DFT results

When BAsO3 (P21) is calculated with r²SCAN, the volume of the conventional unit cell (Z = 2) is 147.5 Å³.
We ran PET-OMat-S (machine-learned potential) on CaHfPd10 (P6/mmm) and found that its volume of the conventional unit cell (Z = 1) is 212.8 Å³ and its volume per atom is 17.74 Å³.
When LiScSeTe (P3m1) is calculated with GGA-PBEsol, the volume of the conventional unit cell is 99.37 Å³ and the number of formula units Z is 1.
When Ni2Si (dinickel silicide) (I4/mmm) is calculated with HSE, the volume of the conventional unit cell is 72.27 Å³ and the number of atoms in the cell is 6.